We ran r2SCAN on BaMgIn₂ (space group Fm3̄m, no. 225) and found that its cell volume (Z = 4) is 479.2 Å³.
When CuTe (space group F4̄3m, no. 216) is calculated with r2SCAN, the cell volume (Z = 4) is 199.2 Å³.
When YIrZn₂ (space group Cmcm, no. 63) is calculated with r2SCAN, the cell volume is 287.2 Å³ and the number of formula units Z is 4.
We ran LDA on Fe₅Co₄Pd (space group P4/mmm, no. 123) and found that its cell volume (Z = 1) is 110.3 Å³.
We ran r2SCAN on TmFe8Si4 (space group I4/mmm) and found that its cell volume is 327.6 Å³ and its number of atoms in the cell is 26.
When In₂BN₂As (space group P3m1, no. 156) is calculated with r2SCAN, the cell volume (Z = 2) is 189.4 Å³.
When cubic diamond (C) is calculated with PBEsol, the cell volume is 44.93 Å³ and the number of atoms in the cell is 8.
When Ga4PSb3 (space group P-4m2) is calculated with r2SCAN, the cell volume (8 atoms) is 212.0 Å³.
We ran r2SCAN+U+rVV10 on Cu₆RuV₈ReO₃₂ (space group C2/m, no. 12) and found that its cell volume (96 atoms) is 1003 Å³ and its volume per atom is 10.45 Å³.
When Ta₂Te₃ (space group C2/m, no. 12) is calculated with rev-vdW-DF2, the cell volume is 524.4 Å³ and the number of formula units Z is 4.
When Cd3HgSe4 (space group Pmm2) is calculated with r2SCAN, the cell volume is 232.8 Å³ and the number of formula units Z is 1.
When RaNbO₃ (space group Pm3̄m, no. 221) is calculated with HSE06, the cell volume is 70.05 Å³, the number of atoms in the cell is 5 and the volume per atom is 14.01 Å³.